First-principles data

When CsZrPS₅ (P1̄) is calculated with r2SCAN+rVV10, the modulus of the zirconium nuclear quadrupole coupling e²Qq/h is 15.6 MHz, the Zr NQR frequency ν_NQR (highest line) is 4.40 MHz, the phosphorus electric field gradient (Vzz) is -3.04 ×10²¹ V/m² and the asymmetry parameter of the electric field gradient at P is 0.65.

When CaIrInSn (C2/m) is calculated with r²SCAN, the modulus of the indium nuclear quadrupole coupling e²Qq/h is 195 MHz, the In NQR frequency ν_NQR (highest line) is 32.5 MHz, the tin electric field gradient (Vzz) is 15.9 ×10²¹ V/m² and the asymmetry parameter of the electric field gradient at Sn is 0.23.

We ran r2SCAN+rVV10 on Cs2KYCl6 (P21/c) and found that its modulus of the potassium nuclear quadrupole coupling e²Qq/h is 0.265 MHz, its K NQR frequency ν_NQR (highest line) is 0.146 MHz, its yttrium electric field gradient (Vzz) is 0.30 ×10²¹ V/m² and its asymmetry parameter of the electric field gradient at Y is 0.79.

We ran r²SCAN on Pb₄LuSb₃O₁₃ (R3m) and found that its modulus of the antimony nuclear quadrupole coupling e²Qq/h is 174 MHz and its Sb NQR frequency ν_NQR (highest line) is 52.2 MHz.

We ran r2SCAN+U on NaNiF₄ (P2₁/c) and found that its modulus of the nickel nuclear quadrupole coupling e²Qq/h is 21.5 MHz and its Ni NQR frequency ν_NQR (highest line) is 10.8 MHz.

We ran r²SCAN on Ti2Fe2CoRhAl2 (P-4m2) and found that its modulus of the aluminum nuclear quadrupole coupling e²Qq/h is 0.777 MHz and its Al NQR frequency ν_NQR (highest line) is 0.207 MHz.

When LaNiScS3 (P21/m) is calculated with r²SCAN, the modulus of the nickel nuclear quadrupole coupling e²Qq/h is 1.98 MHz, the Ni NQR frequency ν_NQR (highest line) is 1.03 MHz, the scandium electric field gradient (Vzz) is -1.62 ×10²¹ V/m², the asymmetry parameter of the electric field gradient at Sc is 0.57, the modulus of the scandium nuclear quadrupole coupling e²Qq/h is 8.63 MHz and the Sc NQR frequency ν_NQR (highest line) is 1.78 MHz.

We ran r²SCAN on Hf₃Co₆Ga₂ (Im3̄m) and found that its modulus of the cobalt nuclear quadrupole coupling e²Qq/h is 19.0 MHz, its Co NQR frequency ν_NQR (highest line) is 4.01 MHz, its gallium electric field gradient (Vzz) is 6.78 ×10²¹ V/m², its asymmetry parameter of the electric field gradient at Ga is 0.00, its modulus of the gallium nuclear quadrupole coupling e²Qq/h is 28.0 MHz and its Ga NQR frequency ν_NQR (highest line) is 14.0 MHz.

When IrCuZn₂ (P4/mmm) is calculated with r²SCAN, the modulus of the zinc nuclear quadrupole coupling e²Qq/h is 18.6 MHz and the Zn NQR frequency ν_NQR (highest line) is 5.58 MHz.

When ordered V₃Ga₀.₅Al₀.₅ (Amm2) is calculated with r²SCAN, the modulus of the aluminum nuclear quadrupole coupling e²Qq/h is 1.32 MHz and the Al NQR frequency ν_NQR (highest line) is 0.378 MHz.

We ran r²SCAN on Li3Ca2RuO6 (C2/m) and found that its modulus of the ruthenium nuclear quadrupole coupling e²Qq/h is 23.9 MHz and its Ru NQR frequency ν_NQR (highest line) is 6.90 MHz.

We ran r²SCAN on CuGe2P3 (Imm2) and found that its modulus of the germanium nuclear quadrupole coupling e²Qq/h is 23.7 MHz and its Ge NQR frequency ν_NQR (highest line) is 3.95 MHz.

When RbCrUO₆ (P2₁/c) is calculated with r2SCAN+U, the modulus of the chromium nuclear quadrupole coupling e²Qq/h is 38.0 MHz and the Cr NQR frequency ν_NQR (highest line) is 19.0 MHz.

When SrMgAg₂ (P6₃/mmc) is calculated with r²SCAN, the modulus of the magnesium nuclear quadrupole coupling e²Qq/h is 10.7 MHz, the Mg NQR frequency ν_NQR (highest line) is 3.22 MHz, the silver electric field gradient (Vzz) is 7.33 ×10²¹ V/m² and the asymmetry parameter of the electric field gradient at Ag is 0.00.

When Zr₂O (P3̄m1) is calculated with r²SCAN, the modulus of the oxygen nuclear quadrupole coupling e²Qq/h is 0.940 MHz and the O NQR frequency ν_NQR (highest line) is 0.282 MHz.

We ran r²SCAN on SrMg₂CoH₈ (P3̄m1) and found that its modulus of the magnesium nuclear quadrupole coupling e²Qq/h is 4.28 MHz, its Mg NQR frequency ν_NQR (highest line) is 1.28 MHz, its cobalt electric field gradient (Vzz) is -1.15 ×10²¹ V/m², its asymmetry parameter of the electric field gradient at Co is 0.00, its modulus of the cobalt nuclear quadrupole coupling e²Qq/h is 11.7 MHz and its Co NQR frequency ν_NQR (highest line) is 2.51 MHz.